Simulation summary

According to r2SCAN+rVV10, 2H-MoSe<sub>2</sub> has a volume of the conventional unit cell (Z = 2) of 125.4 Å³.
At the r2SCAN+D3(BJ)-ATM level, orthorhombic Rb<sub>2</sub>P<sub>3</sub>N<sub>3</sub> in No. 69 shows a volume of the conventional unit cell (32 atoms) of 784.8 Å³.
At the SevenNet-l3i5 (machine-learned potential) level, Ag2SeO4 in Fddd shows a volume of the conventional unit cell of 876.1 Å³ and a number of formula units Z of 8.
According to BLYP, Zr2Co2In in P4/mbm has a volume of the conventional unit cell of 177.0 Å³ and a number of formula units Z of 2.
According to PBEsol, trigonal TaNb<sub>2</sub>VN<sub>4</sub> in No. 156 has a volume of the conventional unit cell of 81.00 Å³, a number of atoms in the cell of 8 and a volume per atom of 10.12 Å³.
At the BEEF-vdW level, tetragonal TiIr<sub>2</sub>Ga in No. 123 shows a volume of the conventional unit cell (4 atoms) of 59.11 Å³.
At the r2SCAN+rVV10 level, monoclinic Rb<sub>2</sub>PaNp<sub>2</sub>Se<sub>6</sub> in No. 12 shows a volume of the conventional unit cell of 756.8 Å³ and a number of atoms in the cell of 22.
According to r2SCAN+rVV10, TlLaCl4 in Pnma has a volume of the conventional unit cell (24 atoms) of 641.3 Å³.
According to PET-MAD-S 1.6+D3(BJ) (machine-learned potential), triclinic Li<sub>4</sub>Sc<sub>2</sub>Al<sub>2</sub>Se<sub>3</sub>S<sub>5</sub> in No. 1 has a volume of the conventional unit cell of 355.0 Å³ and a number of atoms in the cell of 16.
At the r²SCAN level, orthorhombic VAl in No. 65 shows a volume of the conventional unit cell of 56.13 Å³ and a number of atoms in the cell of 4.
According to r²SCAN, LaPtGa in P63/mmc has a volume of the conventional unit cell (Z = 2) of 136.6 Å³.
According to PBEsol, orthorhombic ScMoN<sub>2</sub> in No. 25 has a volume of the conventional unit cell of 41.75 Å³, a number of formula units Z of 1 and a volume per atom of 10.44 Å³.
At the PET-MAD-S 1.6 (machine-learned potential) level, LaAgSbF in P4/nmm shows a volume of the conventional unit cell (Z = 2) of 171.8 Å³.
At the PET-OMAD-S (machine-learned potential) level, L11 PtCu in R-3m shows a volume of the conventional unit cell (hexagonal axes, 6 atoms) of 80.27 Å³.
At the PBEsol+D3(BJ) level, hexagonal SnO<sub>2</sub> in No. 180 shows a volume of the conventional unit cell (9 atoms) of 199.0 Å³.
At the r2SCANh level, orthorhombic Ho<sub>3</sub>GaO<sub>6</sub> in No. 36 shows a volume of the conventional unit cell (40 atoms) of 515.6 Å³ and a volume per atom of 12.89 Å³.
At the r2SCAN+SOC level, tetragonal YCu<sub>4</sub>Ga<sub>2</sub> in No. 139 shows a volume of the conventional unit cell (Z = 2) of 204.7 Å³ and a volume per atom of 14.62 Å³.
According to r2SCAN+D3(BJ), monoclinic Hf<sub>2</sub>ZrTiS<sub>8</sub> in No. 6 has a volume of the conventional unit cell of 258.6 Å³ and a number of formula units Z of 1.
At the PBE level, AgCu2Sn in F-43m shows a volume of the conventional unit cell of 261.8 Å³, a number of formula units Z of 4 and a volume per atom of 16.36 Å³.
At the SevenNet-l3i5 (machine-learned potential) level, trigonal SnSi<sub>5</sub>C<sub>6</sub> in No. 157 shows a volume of the conventional unit cell of 134.8 Å³ and a number of formula units Z of 1.
According to PBE, HgZn5O6 in P3m1 has a volume of the conventional unit cell (Z = 1) of 158.9 Å³.
At the LDA level, CsCl-type IrAl shows a volume of the conventional unit cell of 26.23 Å³, a number of atoms in the cell of 2 and a volume per atom of 13.12 Å³.
At the PBEsol level, SnGe7 in R3m shows a volume of the conventional unit cell (hexagonal axes, 24 atoms) of 582.1 Å³ and a volume per atom of 24.26 Å³.
According to r2SCAN+U, monoclinic La<sub>3</sub>Ni<sub>2</sub>O<sub>7</sub> in No. 11 has a volume of the conventional unit cell (24 atoms) of 304.1 Å³.